Crystal  Symmetry  Functional  Density [g cm⁻³]  E_hull (compound itself excluded from the hull) [meV atom⁻¹]  Cohesive energy (E_coh) [eV/atom]
KGaTe2  I4/mcm, #140  r²SCAN  4.63  -38  2.90